Simulation summary

Formula & Space group & System & Functional & Remark & Result \\
\hline
FrAuPo$_{2}$ & P4/mbm & - & r2SCAN+rVV10 & - & electron effective mass m* 0.51 m_e \\
SrNi$_{2}$As$_{2}$ & I4/mmm & - & r²SCAN & - & Ni quadrupolar coupling magnitude 4.99 MHz; highest ν$_{NQR}$(Ni) 2.50 MHz; main component V$_{zz}$ of the EFG tensor at As 8.20 ×10²¹ V/m²; As quadrupolar asymmetry parameter η$_{Q}$ 0.00; As quadrupolar coupling magnitude 61.7 MHz; highest ν$_{NQR}$(As) 30.8 MHz \\
PbSi$_{6}$ & P2$_{1}$/m & - & r²SCAN & - & formation energy per atom 0.03 eV per atom \\
chalcopyrite BeSnP$_{2}$ & - & - & HSE06 + SOC & - & 900 K thermoelectric power (TEP) without doping -16 μV/K \\
In$_{2}$HfS$_{3}$ & P2$_{1}$/m & - & r2SCAN + SOC & The undoped crystal's own electrons and holes change the coefficient by 10 μV/K or more up to 10¹⁹ per cm³ at 300 K, up to 10²⁰ at 600 K and up to 10²⁰ at 900 K, and the second set's often at heavier doping and lower temperature too. Those values, of which some even have their sign reversed, hang on the gap, and on giving electrons and holes the same relaxation time. r2SCAN usually makes a gap too narrow. HSE06 gives these bands a gap of 0.11 eV & undoped electrical conductivity over relaxation time at 300 K 1.4 ×10¹⁸ per Ω m s; undoped electrical conductivity over relaxation time at 600 K 4.7 ×10¹⁸ per Ω m s; undoped electrical conductivity over relaxation time at 900 K 8.7 ×10¹⁸ per Ω m s \\
KU$_{2}$Se$_{6}$ & C2/m & - & r2SCAN+rVV10 & - & formation energy per atom -1.37 eV per atom \\
cubic ZnSe (110)/hexagonal LiO (10-10) & - & - & r2SCAN+rVV10 & - & W$_{sep}$ 0.170 J/m²; shortest film–substrate distance 2.66 Å; dipole potential step across the interface 0.275 eV \\
C$_{20}$H$_{44}$N$_{4}$NiO$_{4}$P$_{2}$S$_{4}$ & P-1 & - & r2SCAN+rVV10 & - & formation energy per atom -0.30 eV per atom \\
Rb2Na2HgAs2 & R-3m & - & r2SCAN+rVV10 & - & Na quadrupolar coupling magnitude 3.58 MHz; highest ν$_{NQR}$(Na) 1.79 MHz; main component V$_{zz}$ of the EFG tensor at As 13.7 ×10²¹ V/m²; As quadrupolar asymmetry parameter η$_{Q}$ 0.00; As quadrupolar coupling magnitude 103 MHz; highest ν$_{NQR}$(As) 51.5 MHz \\
SnCuLa$_{3}$Se$_{7}$ & P6$_{3}$ & - & r2SCAN+rVV10 & - & stiffness coefficient c$_{11}$ 97.3 GPa; stiffness coefficient c$_{12}$ 31.8 GPa; stiffness coefficient c$_{13}$ 42.2 GPa; stiffness coefficient c$_{33}$ 69.8 GPa; stiffness coefficient c$_{44}$ 29.2 GPa \\
HfMoGe & P31m & scandium substitutional on hafnium (ScHf), on 1 of 9 sublattice sites & GGA-PBEsol & - & substitution energy 0.18 eV \\
LaY$_{9}$Si$_{8}$ & P2$_{1}$ & - & r²SCAN & - & net magnetic moment μ 0.17 μB per atom \\